DFT results

crystal, symmetry, functional, remark, result
CuNb2Si2, "C2/m, no. 12", r²SCAN, -, unit cell volume (Z = 4) 290.0 Å³; volume per atom 14.50 Å³
NbYSr2O6, "C2/m, no. 12", MACE-MPA-0+D3(BJ) (machine-learned potential), -, unit cell volume 287.9 Å³; number of formula units Z 2
CePt, Cmcm, AM05, -, unit cell volume 179.8 Å³; number of formula units Z 4; volume per atom 22.47 Å³
Pd5PtGe2Si, "Pm, no. 6", GGA-PBE, -, cell volume V (Z = 1) 137.0 Å³
CdH2, "Fm-3m, no. 225", PET-OMAD-S (machine-learned potential), -, unit cell volume (Z = 4) 122.9 Å³
KRbGeF6, "P3m1, no. 156", SevenNet-l3i5 (machine-learned potential), -, cell volume 146.0 Å³; number of formula units Z 1
TlCuO, I4/m, r²SCAN+U, -, volume of the conventional unit cell 482.2 Å³; number of atoms in the cell 24; volume per atom 20.09 Å³
rutile (TiO2), -, GGA-PBEsol, -, cell volume 62.06 Å³; number of formula units Z 2
Ga2W, "I4/mmm, no. 139", r²SCAN, -, cell volume V (6 atoms) 91.20 Å³
Sn2Hg3Se2Te3, "C2/m, no. 12", MACE-MPA-0 (machine-learned potential), -, unit cell volume 623.6 Å³; number of formula units Z 2
Ga2Mn2Yb, "I4/mmm, no. 139", r²SCAN, not the ground state; doubtful, unit cell volume (10 atoms) 190.6 Å³
Sc2AlN3, I4/mmm, MACE-MPA-0 (machine-learned potential), -, unit cell volume 128.4 Å³; number of formula units Z 2
NiLaMg2, "Cmcm, no. 63", BEEF-vdW, -, unit-cell volume 364.4 Å³; number of atoms in the cell 16
Ag3SbS2TeSe, "P1, no. 1", HSE, -, cell volume (Z = 1) 219.0 Å³
GePb2O6, "C222, no. 21", MACE-MPA-0 (machine-learned potential), -, cell volume (18 atoms) 424.8 Å³; volume per atom 23.60 Å³
HfMgAs2, "R-3m, no. 166", SevenNet-l3i5 (machine-learned potential), -, cell volume (hexagonal axes) 247.1 Å³; number of formula units Z 3
Y4Se7, "P-4b2, no. 117", optB86b-vdW, -, cell volume V 524.9 Å³; number of atoms in the cell 22
LaIr2Al2, P4/nmm, r²SCAN, -, volume of the unit cell (10 atoms) 188.9 Å³
UCoGa, P-62m, GAM, doubtful, volume of the conventional unit cell 157.3 Å³; number of formula units Z 3; volume per atom 17.48 Å³
CsNO2, "P3121, no. 152", r²SCAN+rVV10, -, unit cell volume (Z = 3) 230.2 Å³; volume per atom 19.18 Å³
Mg2LuLa, "Fm-3m, no. 225", r²SCAN, -, unit cell volume 456.5 Å³; number of formula units Z 4; volume per atom 28.53 Å³
In4Se3S, "P3m1, no. 156", PBE+D3(BJ), -, cell volume V 228.5 Å³; number of formula units Z 1
Mo5MgSe8, "F-43m, no. 216", r²SCAN, -, cell volume (56 atoms) 1208 Å³
SrCaSn2O6, I-42m, GGA-PBEsol, -, conventional cell volume 258.1 Å³; number of atoms in the cell 20